Calculated properties

When NbTa2N3 in P-6 is calculated with GGA-PBEsol, the cell volume is 67.35 Å³, the number of atoms in the cell is 6 and the volume per atom is 11.22 Å³.

When AlRhTi2 in I4/mmm is calculated with r2SCAN meta-GGA, the unit cell volume (8 atoms) is 122.6 Å³.

When NiMnS2 in R3m is calculated with r2SCAN+rVV10, the unit cell volume (hexagonal axes, 12 atoms) is 219.2 Å³.

When Ga8Y3Ca in R3m is calculated with r2SCAN meta-GGA, the volume of the conventional unit cell (hexagonal axes) is 704.2 Å³ and the number of formula units Z is 3.

When GaPt2Cd in Fmmm is calculated with OFR2, the cell volume V is 251.4 Å³ and the number of formula units Z is 4.

When B10N8AsP in C222 is calculated with GGA-PBEsol, the cell volume (Z = 2) is 280.1 Å³.

We ran r2SCAN meta-GGA on Zn4SeTe3 in P3m1 and found that its unit cell volume is 216.9 Å³, its number of formula units Z is 1 and its volume per atom is 27.12 Å³.

When U2ThCO4 in R-3m is calculated with r2SCAN meta-GGA, the cell volume V (hexagonal axes) is 355.4 Å³ and the number of formula units Z is 3.

We ran r2SCAN meta-GGA on Fe3VSi2 in P-3m1 and found that its conventional cell volume is 129.0 Å³ and its number of atoms in the cell is 12.

When CsCl-type PtSc is calculated with r2SCAN+rVV10, the unit cell volume is 35.04 Å³ and the number of formula units Z is 1.

When In3AlSb4 in Pmm2 is calculated with MACE-MPA-0 (machine-learned potential), the unit cell volume is 275.1 Å³, the number of atoms in the cell is 8 and the volume per atom is 34.39 Å³.

We ran PET-OMat-S (machine-learned potential) on V2TiC2 in C2/m and found that its unit cell volume (Z = 2) is 111.3 Å³ and its volume per atom is 11.13 Å³.

We ran PET-MAD-S 1.6+D3(BJ) (machine-learned potential) on HHgCl3 in P-1 and found that its cell volume V (Z = 2) is 246.7 Å³.

We ran vdW-DF2 on Ni3Mg2As in R-3m and found that its unit cell volume (hexagonal axes) is 267.5 Å³ and its number of formula units Z is 3.

We ran r2SCAN meta-GGA on rock salt columbium carbide in Fm-3m and found that its volume of the unit cell (8 atoms) is 90.02 Å³.

When V3NbCo4 in I4/mmm is calculated with optPBE-vdW, the unit-cell volume is 198.0 Å³, the number of formula units Z is 2 and the volume per atom is 12.38 Å³.

When Cr3Ni3B2 in P21 is calculated with GGA-PBE, the volume of the unit cell is 158.4 Å³, the number of formula units Z is 2 and the volume per atom is 9.900 Å³.

When Ti3ZnC in R-3m is calculated with r2SCAN meta-GGA, the cell volume (hexagonal axes, Z = 3) is 214.2 Å³.

When PbCaNa2Br6 in R3 is calculated with GGA-PBEsol, the conventional cell volume (hexagonal axes) is 948.8 Å³, the number of formula units Z is 3 and the volume per atom is 31.63 Å³.

We ran r2SCAN meta-GGA on MoWC2 in P-6m2 and found that its volume of the conventional unit cell is 41.52 Å³ and its number of formula units Z is 1.

When Zn4CuPt3 in I4/mmm is calculated with r2SCAN meta-GGA, the unit cell volume (16 atoms) is 221.1 Å³.

When CuSO4 in I-4 is calculated with GGA-PBEsol, the conventional cell volume (12 atoms) is 157.0 Å³.

When GaMn2Po in P4/nmm is calculated with r2SCAN meta-GGA, the unit-cell volume is 176.0 Å³, the number of formula units Z is 2 and the volume per atom is 22.00 Å³.

We ran GGA-PBEsol on Au3Sb2 in Ibam and found that its conventional cell volume (20 atoms) is 439.5 Å³.